First-principles data

Calculations on B6Cr5Si2 (Amm2) with DFT-r2SCAN yield a magnetic moment of 0.00 μB per formula unit.
Calculations on cadmium cyanamide (R-3m) with r2SCAN+rVV10 yield a magnetic moment of 0.00 μB per formula unit.
Calculations on CdNi7 (Fm-3m) with PBEsol+SOC (remark: doubtful; another spin order may be lower) yield a magnetic moment of 3.06 μB per formula unit.
Calculations on Cd2CoCs3F9 (Amm2) with DFT-r2SCAN (remark: another spin order may be lower) yield a magnetic moment of 3.03 μB per formula unit.